DFT results

formula  theory  result
Ni3Al  r2SCAN  volume change on forming from the elements -7.63 %; heat of formation -163.80 kJ/mol; energy above competing phases -19.92 kJ/mol; Young's modulus 261.300 GPa; bulk modulus 202.4 GPa; shear modulus 101.700 GPa
PtAl2 with Ga on 3 of 14 Al sites  r2SCAN  volume change on forming from the elements 6.27 %; heat of formation -0.899 eV/atom; energy above competing phases 0.013 eV/atom
Au8Al3  r2SCAN  volume change on forming from the elements -1.98 %; heat of formation -288.6 kJ/mol; energy above competing phases -2.1 kJ/mol
PdSn in which nickel replaces 1 of 12 palladium atoms  r2SCAN  volume change on forming from the elements -8.67 %; heat of formation -0.539 eV/atom; energy above competing phases 0.010 eV/atom